First-principles data

With r2SCAN+rVV10, we obtain for Ba2HfSeS3 (Immm) a volume of 28.4 Å³ per atom. Calculations on ZrTi5Rh6 (Cmmm) with r2SCAN meta-GGA yield a nearest neighbours (Ti–Rh) of 2.61 Å and a nearest neighbours (Zr–Rh) of 2.82 Å.